DFT results

Within r²SCAN, Mn3Co4Ga (R-3m) is found to have a total magnetization per formula unit of 0.00 Bohr magnetons. Within r²SCAN, Fe2Co5 (C2/m) is found to have a total magnetization per formula unit of 15.24 Bohr magnetons. NaCaN (P4_2/mmc) was studied in r²SCAN, where its total magnetization per formula unit equals 0.00 Bohr magnetons. Within r²SCAN, Y2TiSnO7 (Imma) is found to have a total magnetization per formula unit of 0.00 Bohr magnetons. TbAlCl6 (R-3) was studied in r2SCAN+rVV10 (remark: 4f moments left out), where its total magnetization per formula unit equals 0.00 Bohr magnetons. C4H12Br4CuN2 (C2/c) was studied in r2SCAN+D4 (remark: other calculations of this phase find no net moment), where its total magnetization per formula unit equals 1.00 Bohr magnetons. Within r2SCAN+rVV10, Cu4Sn3As (P3m1) is found to have a total magnetization per formula unit of 0.00 Bohr magnetons. W4CoC2P2 (P-4m2) was studied in r²SCAN, where its total magnetization per formula unit equals 0.00 Bohr magnetons. Na2GeS3 (Cmc2_1) was studied in GGA-PBEsol, where its total magnetization per formula unit equals 0.00 Bohr magnetons. Sc3CoRu2 (Cmmm) was studied in r²SCAN, where its total magnetization per formula unit equals 0.00 Bohr magnetons. Cu3Zn2Al (Cmmm) was studied in r²SCAN, where its total magnetization per formula unit equals 0.00 Bohr magnetons. KCrSnSe4 (Pm) was studied in r2SCAN+rVV10, where its total magnetization per formula unit equals 0.00 Bohr magnetons. Within r²SCAN, HfTi2 (P6/mmm) is found to have a total magnetization per formula unit of 0.00 Bohr magnetons. Within r²SCAN, Cr4AgZnSe8 (F-43m) is found to have a total magnetization per formula unit of 11.28 Bohr magnetons. Within r2SCAN+rVV10, MoReTe4 (P-6m2) (remark: another spin order may be lower) is found to have a total magnetization per formula unit of 1.00 Bohr magnetons. TlRuCl6 (C2/c) was studied in r2SCAN+rVV10, where its total magnetization per formula unit equals 0.00 Bohr magnetons. CoIrGa2 (P4/mmm) was studied in r²SCAN, where its total magnetization per formula unit equals 0.00 Bohr magnetons. Na2SnGeF6 (R3m) was studied in r²SCAN, where its total magnetization per formula unit equals 0.00 Bohr magnetons. Rb8Zn8Mo12O47(O2) (P1) was studied in r²SCAN, where its total magnetization per formula unit equals 0.00 Bohr magnetons. Within r²SCAN, Ca2FeNi16 (R3m) is found to have a total magnetization per formula unit of 12.62 Bohr magnetons. TiFeCoSi (F-43m) was studied in GGA-PBEsol (remark: other calculations of this phase find no net moment), where its total magnetization per formula unit equals 1.0 Bohr magnetons. Within GGA-PBEsol, Ni4SbAs3 (Pmmn) is found to have a total magnetization per formula unit of 0.00 Bohr magnetons. ZrTa2C3 (P-3m1) was studied in GGA-PBEsol, where its total magnetization per formula unit equals 0.00 Bohr magnetons. Within r²SCAN, Ca2Lu2Si2O (I4/mmm) is found to have a total magnetization per formula unit of 0.00 Bohr magnetons. Within LDA (VWN), MnFe (Cmmm) is found to have a total magnetization per formula unit of 0.00 Bohr magnetons. Within r²SCAN, melilite-type Ca2ZnGe2O7 is found to have a total magnetization per formula unit of 0.00 Bohr magnetons. Within r²SCAN, CrTa5S4 (Aem2) (remark: the magnetic order is undecided) is found to have a total magnetization per formula unit of 0.99 Bohr magnetons. GaMoO3 (R-3) was studied in HSE, where its total magnetization per formula unit equals 3.0 Bohr magnetons. Pr2MgGe3 (Pnma) was studied in r²SCAN (remark: 4f moments left out), where its total magnetization per formula unit equals 0.00 Bohr magnetons. Within r²SCAN, PtFeNi6 (Cmmm) (remark: another spin order may be lower) is found to have a total magnetization per formula unit of 7.88 Bohr magnetons. Within GGA-PBEsol, WRhCoCu (F-43m) (remark: another spin order may be lower) is found to have a total magnetization per formula unit of 0.56 Bohr magnetons. Dy5SnSe4 (I4/m) was studied in r2SCAN+rVV10 (remark: 4f moments left out), where its total magnetization per formula unit equals 0.00 Bohr magnetons.